Simulation summary

crystal	space group	functional	unit-cell volume [Å³]	number of atoms in the cell
Cu₃Ni	#221	PBE	46.60	4